compound	symmetry	method	result
Tl₂SnTe	I4̄2d	GGA-PBEsol	unit cell volume (16 atoms) 613.2 Å³
Al₂PAs	R3m	HSE06 hybrid DFT	unit cell volume (hexagonal axes, 12 atoms) 259.5 Å³; volume per atom 21.63 Å³
wurtzite ZnS	P63mc	WC	unit cell volume 78.98 Å³; number of atoms in the cell 4
cubic Na₂MoO₄	-	HSE06 hybrid DFT	cell volume V (56 atoms) 758.8 Å³
TaW3	Fm-3m	DFT-LDA	volume of the conventional unit cell (16 atoms) 251.0 Å³; volume per atom 15.69 Å³
SbGa₂NAs₂	Imm2	MACE-MPA-0 (machine-learned potential)	unit cell volume 257.7 Å³; number of atoms in the cell 12
Fr₂NaMnAs₂	Ibam	r2SCAN+rVV10	volume of the conventional unit cell 766.6 Å³; number of formula units Z 4
Ti₂GeO₆	C222	MACE-MPA-0 (machine-learned potential)	volume of the conventional unit cell (Z = 2) 345.2 Å³; volume per atom 19.18 Å³
MgHg₂Zn₃O₆	C2	PET-MAD-S 1.6+D3(BJ) (machine-learned potential)	unit-cell volume (Z = 2) 320.4 Å³
fluorite ThO₂	-	SevenNet-l3i5 (machine-learned potential)	volume of the conventional unit cell 177.4 Å³; number of formula units Z 4; volume per atom 14.79 Å³
AgPt₃Cu₂Al₂	Fmmm	PET-MAD-S 1.6 (machine-learned potential)	cell volume (Z = 4) 451.6 Å³
MgTe	Fm3̄m	GGA-PBE	cell volume V (8 atoms) 213.5 Å³